orthorhombic SrV2O4 (Pmmn, no. 59) by r2SCAN+U and HSE06 (remark: has imaginary modes) → optical permittivity ε_opt 4.09, optical index n 2.02, birefringence 0.277, below-gap reflectance 0.114, electronic polarizability 10.9 Å³ per formula unit, maximum polar-mode LO frequency ω_LO 681 cm-1
TlTbP2Se6 (P21) by r2SCAN and r2SCAN+rVV10 → optical permittivity ε_opt 7.51, ε_0 − ε_∞ 4.92, optical index n 2.74, birefringence 0.045, below-gap reflectance 0.217, electronic polarizability 42.3 Å³ per formula unit
monoclinic Ba(SCN)Cl (P2_1/m, no. 11) by r2SCAN → optical permittivity ε_opt 3.22, ε_0 − ε_∞ 3.87, optical index n 1.79, birefringence 0.301, below-gap reflectance 0.081, electronic polarizability 12.0 Å³ per formula unit
monoclinic Ca2CdTeO6 (P2_1/c, no. 14) by HSE06 → optical permittivity ε_opt 3.63, optical index n 1.90, birefringence 0.020, below-gap reflectance 0.097, electronic polarizability 14.3 Å³ per formula unit
RbTbZnTe3 (Cmcm) by r2SCAN and r2SCAN+rVV10 → optical permittivity ε_opt 6.25, ε_0 − ε_∞ 5.73, optical index n 2.50, birefringence 0.441, below-gap reflectance 0.184, electronic polarizability 30.9 Å³ per formula unit
rhombohedral TlTmTe2 (R-3m, no. 166) by HSE06 → optical permittivity ε_opt 8.67, optical index n 2.94, birefringence 0.128, below-gap reflectance 0.243, electronic polarizability 22.8 Å³ per formula unit
fluorite-type strontium chloride by PBE → optical permittivity ε_opt 2.88 [measured: electronic permittivity 2.7 (fluorite, 80 K)]
monoclinic AsOF (Cc, no. 9) by HSE06 → optical permittivity ε_opt 2.87, optical index n 1.70, birefringence 0.172, below-gap reflectance 0.067, electronic polarizability 4.36 Å³ per formula unit
tetragonal TmAgTe2 by HSE06 → optical permittivity ε_opt 9.24, optical index n 3.04, birefringence 0.130, below-gap reflectance 0.255, electronic polarizability 19.8 Å³ per formula unit
trigonal NiV2O6 (nickel metavanadate) (P-31m, no. 162) by r2SCAN+U and HSE06 (remark: has imaginary modes) → optical permittivity ε_opt 7.85, optical index n 2.80, birefringence 0.676, below-gap reflectance 0.225, electronic polarizability 14.6 Å³ per formula unit, maximum polar-mode LO frequency ω_LO 776 cm-1
WMoSeS3 (P3m1) by HSE06 → optical permittivity ε_opt 11.1, optical index n 3.34, birefringence 1.383, below-gap reflectance 0.291, electronic polarizability 20.7 Å³ per formula unit
orthorhombic MgHfO3 (magnesium hafnate) (Cmcm, no. 63) by HSE06 → optical permittivity ε_opt 3.80, optical index n 1.95, birefringence 0.042, below-gap reflectance 0.104, electronic polarizability 6.77 Å³ per formula unit
monoclinic Mg2TaN3 (C2/m, no. 12) by HSE06 → optical permittivity ε_opt 6.83, optical index n 2.61, birefringence 0.319, below-gap reflectance 0.199, electronic polarizability 9.83 Å³ per formula unit
Na2PdP2O7 (C2/c) by r2SCAN → optical permittivity ε_opt 2.85, ε_0 − ε_∞ 2.46, optical index n 1.69, birefringence 0.039, below-gap reflectance 0.066, electronic polarizability 14.1 Å³ per formula unit
cubic Ba2EuSbO6 (Fm-3m, no. 225) by r2SCAN and HSE06 (remark: has imaginary modes) → optical permittivity ε_opt 3.88, optical index n 1.97, birefringence 0.000, below-gap reflectance 0.107, electronic polarizability 18.0 Å³ per formula unit, maximum polar-mode LO frequency ω_LO 716 cm-1
orthorhombic Cs2Al2Si3O10 (Fdd2, no. 43) by r2SCAN → optical permittivity ε_opt 2.40, ε_0 − ε_∞ 4.75, optical index n 1.55, birefringence 0.018, below-gap reflectance 0.046, electronic polarizability 21.2 Å³ per formula unit
triclinic SiAsS (P-1, no. 2) by HSE06 → optical permittivity ε_opt 6.46, optical index n 2.54, birefringence 0.580, below-gap reflectance 0.189, electronic polarizability 10.7 Å³ per formula unit
CaC2 (I4/mmm) by r2SCAN → optical permittivity ε_opt 3.73, ε_0 − ε_∞ 5.58, optical index n 1.93, birefringence 0.252, below-gap reflectance 0.101, electronic polarizability 5.43 Å³ per formula unit [measured: refractive index 1.75, size of the birefringence 0.05 (at 589 nm)]
majindeite (Mg2Mo3O8) by HSE06 → optical permittivity ε_opt 6.24, optical index n 2.50, birefringence 0.950, below-gap reflectance 0.183, electronic polarizability 22.6 Å³ per formula unit
triclinic Ag6SeSF2 (P1, no. 1) by r2SCAN → optical permittivity ε_opt 7.47, ε_0 − ε_∞ 6.87, optical index n 2.73, birefringence 0.266, below-gap reflectance 0.216, electronic polarizability 30.5 Å³ per formula unit
cubic SrCaHfTiO6 (F-43m, no. 216) by HSE06 → optical permittivity ε_opt 4.37, optical index n 2.09, birefringence 0.000, below-gap reflectance 0.124, electronic polarizability 16.0 Å³ per formula unit
Gd2Ge2O7 (Fd-3m) by r2SCAN and HSE06 → optical permittivity ε_opt 4.06, ε_0 − ε_∞ 13.5, optical index n 2.01, birefringence 0.000, below-gap reflectance 0.113, electronic polarizability 15.1 Å³ per formula unit [measured: Gd2Ge2O7 (phase not stated): refractive index 1.922]
orthorhombic HgSO4 (mercuric sulfate) (Pmn2_1, no. 31) by HSE06 → optical permittivity ε_opt 3.29, optical index n 1.81, birefringence 0.095, below-gap reflectance 0.084, electronic polarizability 7.97 Å³ per formula unit [measured: refractive index 1.81 (at 589 nm, middle principal value)]
hexagonal La4MnOS6 (P6_3mc, no. 186) by HSE06 → optical permittivity ε_opt 6.31, optical index n 2.51, birefringence 0.023, below-gap reflectance 0.185, electronic polarizability 41.0 Å³ per formula unit